First-principles data

Yb2Bi in I4/mmm by a learned potential, quasi-harmonic to first order, on a structure that the potential relaxed and DFT didn't -> mean linear thermal expansion at 300 K by a learned potential 16.8 10⁻⁶/K, mean Grüneisen parameter at 300 K by a learned potential 1.35, thermal pressure coefficient at 300 K by a learned potential 1.75 MPa/K, thermal expansion along a at 300 K by a learned potential 18.5 10⁻⁶/K, thermal expansion along b at 300 K by a learned potential 18.5 10⁻⁶/K, thermal expansion along c at 300 K by a learned potential 13.3 10⁻⁶/K
UOSe in P4/nmm by r²SCAN -> magnetisation 0.43 T, size of the spin polarisation at Fermi level 100 %, lead of parallel spins over the best other order 5.9 meV per magnetic atom
TiCoGe in P-62m by r²SCAN -> largest atomic moment 1.17 μB, magnetisation 0.00 T, size of the spin polarisation at Fermi level 0.0 %, lead of parallel spins over the best other order -81 meV per magnetic atom
Ru2CoSn in Fm-3m by r²SCAN -> density 10.66 g/cm³, energy above competing phases 161 meV/atom, cohesive energy 5.05 eV/atom, states at Fermi level 0.75 per eV per atom